DFT results

MgZn$_{2}$Hg$_{2}$S$_{3}$Se$_{2}$ (C2) was studied in DFT-PBEsol, where its volume per atom equals 23.5 A^3/atom.
Within DFT-r2SCAN, CoNi$_{5}$Pt$_{6}$ (Immm) is found to have a volume per atom of 13.2 A^3/atom.
MgCd$_{2}$S$_{2}$Se (I$\bar{4}$m2) was studied in PET-OMAD-S (machine-learned potential), where its volume per atom equals 25.0 A^3/atom.
Within AM05, WRuIrCu (Pmmm) is found to have a volume per atom of 13.5 A^3/atom.
Within DFT-r2SCAN, Sc3Hf2Al3 (Immm) is found to have a volume per atom of 20.2 A^3/atom.
Within DFT-r2SCAN, LiBa$_{3}$IrO$_{6}$ (C2/c) is found to have a volume per atom of 15.5 A^3/atom.
Within DFT-r2SCAN, ScPt$_{3}$Ga$_{3}$ (R$\bar{3}$) is found to have a volume per atom of 16.6 A^3/atom.
Within OFR2, Al$_{4}$AsSb$_{3}$ (Pmm2) is found to have a volume per atom of 27.4 A^3/atom.
Within DFT-r2SCAN, CsCu$_{3}$S$_{3}$ (Pm$\bar{3}$n) is found to have a volume per atom of 19.8 A^3/atom.
D03 Fe$_{3}$Al (+1% equibiaxial strain in (001)) was studied in DFT-PBEsol, where its volume per atom equals 11.4 A^3/atom.
Within r2SCAN+rVV10, RbKThBr$_{6}$ (P$\bar{3}$1c) is found to have a volume per atom of 41.2 A^3/atom.
Within DFT-r2SCAN, C$_{2}$N$_{2}$ (Pbca) is found to have a volume per atom of 17.6 A^3/atom.